Simulation summary

Zr$_3$Te (#82), temperature: 600 K / DFT-r2SCAN / force from third-order IFCs as % of that from second-order IFCs at classical thermal displacements: 21 / 4ph percentage of the scattering rate of heat-carrying modes: 7 / off-diagonal contribution to lattice thermal conductivity in percent: 14
MgGaAlTe2Se2 (P1), at 600 K / r2SCAN+rVV10 / force from third-order IFCs as % of that from second-order IFCs at classical thermal displacements: 26 / 4ph percentage of the scattering rate of heat-carrying modes: 15 / off-diagonal contribution to lattice thermal conductivity in percent: 3
lanthanum orthovanadate (#88), temperature: 300 K / DFT-r2SCAN / force from third-order IFCs as % of that from second-order IFCs at classical thermal displacements: 15 / 4ph percentage of the scattering rate of heat-carrying modes: 4 / off-diagonal contribution to lattice thermal conductivity in percent: 7
nickel(II) stannate (#148), temperature: 300 K / r2SCAN+U / force from third-order IFCs as % of that from second-order IFCs at classical thermal displacements: 14 / 4ph percentage of the scattering rate of heat-carrying modes: 4 / off-diagonal contribution to lattice thermal conductivity in percent: 2
K$_2$MgSn$_2$S$_6$ (#12), temperature: 600 K / r2SCAN+rVV10 / force from third-order IFCs as % of that from second-order IFCs at classical thermal displacements: 27 / 4ph percentage of the scattering rate of heat-carrying modes: 10 / off-diagonal contribution to lattice thermal conductivity in percent: 22
HgZnTe$_2$ (#8), temperature: 300 K / r2SCAN+rVV10 / force from third-order IFCs as % of that from second-order IFCs at classical thermal displacements: 25 / 4ph percentage of the scattering rate of heat-carrying modes: 30 / off-diagonal contribution to lattice thermal conductivity in percent: 9
RbCaSb (P4/nmm), at 300 K / r2SCAN+rVV10 / force from third-order IFCs as % of that from second-order IFCs at classical thermal displacements: 20 / 4ph percentage of the scattering rate of heat-carrying modes: 16 / off-diagonal contribution to lattice thermal conductivity in percent: 3
Li$_2$ZnW$_2$O$_8$ (#2), temperature: 600 K / DFT-r2SCAN / force from third-order IFCs as % of that from second-order IFCs at classical thermal displacements: 21 / 4ph percentage of the scattering rate of heat-carrying modes: 20 / off-diagonal contribution to lattice thermal conductivity in percent: 34
K$_4$ZrTe$_4$ (#137), temperature: 300 K / r2SCAN+rVV10 / force from third-order IFCs as % of that from second-order IFCs at classical thermal displacements: 23 / 4ph percentage of the scattering rate of heat-carrying modes: 21 / off-diagonal contribution to lattice thermal conductivity in percent: 17
ZrS (P4/nmm), at 600 K / DFT-r2SCAN / force from third-order IFCs as % of that from second-order IFCs at classical thermal displacements: 27 / 4ph percentage of the scattering rate of heat-carrying modes: 39 / off-diagonal contribution to lattice thermal conductivity in percent: 7
Er(OH)$_2$Cl (#11), temperature: 300 K / r2SCAN+rVV10 / force from third-order IFCs as % of that from second-order IFCs at classical thermal displacements: 17
GeTeSe (#12), temperature: 300 K / r2SCAN+rVV10 / force from third-order IFCs as % of that from second-order IFCs at classical thermal displacements: 20 / 4ph percentage of the scattering rate of heat-carrying modes: 12 / off-diagonal contribution to lattice thermal conductivity in percent: 4
BaMn(PO4)2 (C2/m), at 600 K / r2SCAN+U / force from third-order IFCs as % of that from second-order IFCs at classical thermal displacements: 19 / 4ph percentage of the scattering rate of heat-carrying modes: 25 / off-diagonal contribution to lattice thermal conductivity in percent: 26
LaMnO$_4$ (#141), temperature: 300 K / r2SCAN+U / force from third-order IFCs as % of that from second-order IFCs at classical thermal displacements: 15 / 4ph percentage of the scattering rate of heat-carrying modes: 9 / off-diagonal contribution to lattice thermal conductivity in percent: 4
Ca2MnGaO5 (Pnma), at 600 K / r2SCAN+U / force from third-order IFCs as % of that from second-order IFCs at classical thermal displacements: 26 / 4ph percentage of the scattering rate of heat-carrying modes: 11 / off-diagonal contribution to lattice thermal conductivity in percent: 40
CuZnGaSe$_3$ (#8), temperature: 600 K / DFT-r2SCAN / force from third-order IFCs as % of that from second-order IFCs at classical thermal displacements: 29 / 4ph percentage of the scattering rate of heat-carrying modes: 24 / off-diagonal contribution to lattice thermal conductivity in percent: 4
MgNi$_2$AsO$_6$ (#1), temperature: 600 K / r2SCAN+U / force from third-order IFCs as % of that from second-order IFCs at classical thermal displacements: 19 / 4ph percentage of the scattering rate of heat-carrying modes: 6 / off-diagonal contribution to lattice thermal conductivity in percent: 8
Ba5Ir2O9 (P321), at 600 K / DFT-r2SCAN / force from third-order IFCs as % of that from second-order IFCs at classical thermal displacements: 24 / 4ph percentage of the scattering rate of heat-carrying modes: 10 / off-diagonal contribution to lattice thermal conductivity in percent: 41
bcc chromium metal, temperature: 300 K / DFT-r2SCAN / force from third-order IFCs as % of that from second-order IFCs at classical thermal displacements: 8 / 4ph percentage of the scattering rate of heat-carrying modes: 10 / off-diagonal contribution to lattice thermal conductivity in percent: 0.00
CoGeTeO$_6$ (#163), temperature: 300 K / r2SCAN+U / force from third-order IFCs as % of that from second-order IFCs at classical thermal displacements: 11 / 4ph percentage of the scattering rate of heat-carrying modes: 4 / off-diagonal contribution to lattice thermal conductivity in percent: 2
CuPtPS2 (Cmc21), at 300 K / DFT-r2SCAN / force from third-order IFCs as % of that from second-order IFCs at classical thermal displacements: 14 / 4ph percentage of the scattering rate of heat-carrying modes: 11 / off-diagonal contribution to lattice thermal conductivity in percent: 1
Sr3P4O13 (P-1), at 300 K / DFT-r2SCAN / force from third-order IFCs as % of that from second-order IFCs at classical thermal displacements: 13 / 4ph percentage of the scattering rate of heat-carrying modes: 30 / off-diagonal contribution to lattice thermal conductivity in percent: 46
Zn2Ga2O5 (R3m), at 600 K / DFT-r2SCAN / force from third-order IFCs as % of that from second-order IFCs at classical thermal displacements: 23 / 4ph percentage of the scattering rate of heat-carrying modes: 14 / off-diagonal contribution to lattice thermal conductivity in percent: 12
Sr$_3$Si$_2$As$_4$ (#15), temperature: 600 K / r2SCAN+rVV10 / force from third-order IFCs as % of that from second-order IFCs at classical thermal displacements: 27 / 4ph percentage of the scattering rate of heat-carrying modes: 13 / off-diagonal contribution to lattice thermal conductivity in percent: 15
gold(II) sulfate (#2), temperature: 300 K / r2SCAN+rVV10 / force from third-order IFCs as % of that from second-order IFCs at classical thermal displacements: 14
ScWF6 (R-3), at 300 K / r2SCAN+U / force from third-order IFCs as % of that from second-order IFCs at classical thermal displacements: 21 / 4ph percentage of the scattering rate of heat-carrying modes: 16 / off-diagonal contribution to lattice thermal conductivity in percent: 8
erbium orthophosphate (#141), temperature: 600 K / DFT-r2SCAN / force from third-order IFCs as % of that from second-order IFCs at classical thermal displacements: 18 / 4ph percentage of the scattering rate of heat-carrying modes: 10 / off-diagonal contribution to lattice thermal conductivity in percent: 5
Ge$_2$TeS$_2$ (#9), temperature: 300 K / r2SCAN+rVV10 / force from third-order IFCs as % of that from second-order IFCs at classical thermal displacements: 18 / 4ph percentage of the scattering rate of heat-carrying modes: 22 / off-diagonal contribution to lattice thermal conductivity in percent: 14
Nd$_2$SiO$_4$Se (#57), temperature: 300 K / DFT-r2SCAN / force from third-order IFCs as % of that from second-order IFCs at classical thermal displacements: 14 / 4ph percentage of the scattering rate of heat-carrying modes: 6 / off-diagonal contribution to lattice thermal conductivity in percent: 10
Sr3SiO (Pnma), at 600 K / r2SCAN+rVV10 / force from third-order IFCs as % of that from second-order IFCs at classical thermal displacements: 23 / 4ph percentage of the scattering rate of heat-carrying modes: 23 / off-diagonal contribution to lattice thermal conductivity in percent: 25
SrNiP$_2$O$_7$ (#14), temperature: 600 K / r2SCAN+U / force from third-order IFCs as % of that from second-order IFCs at classical thermal displacements: 19 / 4ph percentage of the scattering rate of heat-carrying modes: 18 / off-diagonal contribution to lattice thermal conductivity in percent: 38
IrAl$_3$ (#194), temperature: 300 K / DFT-r2SCAN / force from third-order IFCs as % of that from second-order IFCs at classical thermal displacements: 16 / 4ph percentage of the scattering rate of heat-carrying modes: 5 / off-diagonal contribution to lattice thermal conductivity in percent: 6